Computed values

C3H5N9 (space group P-1), at 1.5 GPa
functional: r2SCAN+D3(BJ)
electron band mass: 1.97 m_e

Rb3KIn4Bi4H4 (space group R3m)
functional: r2SCAN
remark: doubtful: the gap is so narrow that the bands may be inverted
electron band mass: 0.02 m_e

UON (space group Pnma)
functional: r2SCAN
electron band mass: 6.60 m_e

SrCeV2O8 (space group I-4m2)
functional: r2SCAN
electron band mass: 28.00 m_e

CsTmS2 (space group R-3m)
functional: r2SCAN+rVV10
electron band mass: 0.45 m_e

CI2Se4 (space group Pna2_1), at 4 GPa
functional: rVV10
electron band mass: 0.35 m_e

SiO2 (space group P6_322)
functional: BLYP
electron band mass: 3.97 m_e
experiment: SiO2 (amorphous): electron mass = 0.5 m_e (film, tunnelling effective mass, thermally grown thin oxide, Fowler-Nordheim tunnelling)

Mg8SeSTe6 (space group Pm)
functional: SCAN+rVV10
electron band mass: 0.21 m_e

AgTiTeO6 (space group C2/c)
functional: r2SCAN
electron band mass: 2.10 m_e

KPH (space group P1), -1.5% uniaxial strain along [100]
functional: PBEsol
electron band mass: 0.48 m_e

SrFeO3 (space group C222_1)
functional: r2SCAN+U
electron band mass: 0.84 m_e

K3Ba2PaO6 (space group C2/m)
functional: r2SCAN
electron band mass: 6.90 m_e

OsO4 (space group I-42m), at 2 GPa
functional: r2SCAN+D3(BJ)
electron band mass: 1.72 m_e

phenakite-type Li2SeO4
functional: r2SCAN
electron band mass: 0.75 m_e

Fr2ReI6 (space group Fm-3m)
functional: r2SCAN+rVV10
electron band mass: 1.40 m_e

Ca2Sc2O5 (space group P4/mmm)
functional: r2SCAN+rVV10
electron band mass: 0.77 m_e

InS (space group R3m)
functional: r2SCAN+rVV10
electron band mass: 0.19 m_e
experiment: InS (orthorhombic, Pnnm): electron mass = 0.4 m_e

KLiPb2Br6 (space group R3)
functional: r2SCAN+rVV10
electron band mass: 0.96 m_e

NbIBr3 (space group Immm)
functional: r2SCAN+rVV10
electron band mass: 2.40 m_e

Sr10MgRu4O20 (space group I4/m)
functional: r2SCAN
electron band mass: 4.60 m_e

C22H30NiS4 (space group P-1)
functional: r2SCAN+rVV10
electron band mass: 5.70 m_e

FrK2PdF5 (space group P4/mbm)
functional: r2SCAN
electron band mass: 20.00 m_e

CsAg2SnCl8 (space group P-1)
functional: r2SCAN+rVV10
electron band mass: 0.97 m_e

Sr4N2AtBr (space group R-3m)
functional: r2SCAN+rVV10
electron band mass: 0.39 m_e